With r2SCAN, we obtain for Sc4Bi2N [I4/mmm] a Sc 3d contribution to N(EF) in states per eV per Sc atom of 0.95, a Bi 6s contribution to N(EF) in states per eV per Bi atom of 0.012, a Bi 6p contribution to N(EF) in states per eV per Bi atom of 0.12 and a N 2p contribution to N(EF) in states per eV per N atom of 0.060.
Calculations on PdHgCsF₅ [Imma] with r2SCAN yield a mean atoms-in-molecules (AIM) basin volume for Cs of 35.7 Å^3, a mean atoms-in-molecules (AIM) basin volume for Hg of 18.5 Å^3, a mean atoms-in-molecules (AIM) basin volume for Pd of 18.3 Å^3 and a mean atoms-in-molecules (AIM) basin volume for F of 15.0 Å^3.
With r2SCAN+rVV10 with HSE06 band edges, we obtain for tetragonal NbP (001)/cubic InSb (100) (remark: this method failed a lab check: a barrier's change between two metals on one substrate) a Schottky barrier to the conduction band of -0.25 eV.
Calculations on a self-trapped hole (STH) in marcasite-type RuTe₂ with r2SCAN (remark: no self-trapped carrier was found) yield a trapping energy E_trap of 0.00 eV.